Within DFT-r2SCAN, ScTi2V (P4/mmm) is found to have a states at the Fermi level of 0.80 per eV per atom.